crystal & space group & case & method & result \\
\hline
tungstenite (WS2) & No. 194 & Cl-Mo pair (Cl_S–Mo_W) & DFT-HSE06 & E(+/0) - E_VBM 0.84 eV; E_CBM - E(+/0) 0.67 eV \\
SnVTe4 & No. 187 & - & rVV10 & electronic density of states near the Fermi level (within about 0.2 eV) 0.546 states/eV per atom; degree of spin polarisation around EF -1.02 %; maximum site-projected spin moment 1.102 μ_B \\
ScInTe3 & No. 160 & - & DFT-HSE06 & calculated smallest direct gap 1.30 eV; ρ 5.28 g/cm^3; energy relative to competing phases 12 meV per atom \\
ZnIn2Se4 & No. 111 & - & r²SCAN+rVV10 and r²SCAN & Froehlich coupling parameter of the electron polaron 0.461; electron polaron stabilization energy 11 meV; e⁻ polaron eff. mass 0.16 m₀; valence-band Fröhlich constant 0.989; binding energy of the hole polaron 24 meV; hole polaron effective mass 0.83 m₀ \\
TiTa5C6 & No. 12 & - & DFT-r2SCAN & optical reflectivity R at 450 nm 30 %; optical reflectivity R at 550 nm 42 %; optical reflectivity R at 633 nm 57 %; optical reflectivity R at 650 nm 58 % \\
C11H8IN3O2 & No. 2 & - & r²SCAN+rVV10 & Vzz(I) 115 ×10²¹ V/m²; I quadrupolar asymmetry parameter ηQ 0.04; I quadrupolar coupling magnitude 1915 MHz; highest ν_NQR(I) 574 MHz \\
Te2O5 & No. 4 & small hole polaron & DFT-r2SCAN & trapping energy E_trap 0.44 eV; energy level above the valence band maximum 1.69 eV; structural distortion energy ΔE_dist 1.25 eV \\
Ga3AlSb4 & No. 38 & -1.2% strain applied along the [001] axis & DFT-HSE06 & distance from gallium to the furthest atom in its first coordination sphere 2.659 Å; ⟨ε⊥⟩ 0.370 % \\